* Sc2S3 [Fddd, orthorhombic], point defect Ca_Sc: the study of a defect (r2SCAN, against HSE06's band edges) defect's formation energy in mid-gap, under the growth that favours it 0.70 eV
* Sc4Hf3O12 [P-1, triclinic], point defect Cu_i: the study of a defect (r2SCAN, against HSE06's band edges) defect's formation energy in mid-gap, under the growth that favours it 2.73 eV, interstitial's formation energy in mid-gap, from its element 2.73 eV
* ZrTaN3 [Pnma, orthorhombic], point defect V_N: the study of a defect (r2SCAN, against HSE06's band edges) defect's formation energy in mid-gap, under the growth that favours it -1.10 eV, defect's formation energy in mid-gap on its cheapest site, under the growth that favours it -1.10 eV
* Ti3O3N2 [Cmc21, orthorhombic], point defect Al_Ti: the study of a defect (r2SCAN, against HSE06's band edges) defect's formation energy in mid-gap, under the growth that favours it 1.65 eV
* SiOS3 [P31, trigonal], point defect N_O: the study of a defect (r2SCAN+rVV10, against HSE06's band edges) defect's formation energy in mid-gap, under the growth that favours it 1.80 eV
* Ga3AlN4 [Pm], Pd on Al's site: the study of a defect (r2SCAN, against HSE06's band edges) defect's formation energy in mid-gap, under the growth that favours it 6.03 eV
* PbZrO4 [P2/c, monoclinic], point defect H_i: the study of a defect (r2SCAN+rVV10, against HSE06's band edges, with one trapped carrier's self-interaction removed) defect's formation energy in mid-gap, under the growth that favours it -0.13 eV
* Hf7SiO16 [P1, triclinic], point defect Mn_Hf: the study of a defect (r2SCAN, against HSE06's band edges) defect's formation energy in mid-gap, under the growth that favours it 0.12 eV
* chalcopyrite BeGeP2, point defect H_i: the study of a defect (r2SCAN, against HSE06's band edges) defect's formation energy in mid-gap, under the growth that favours it 1.91 eV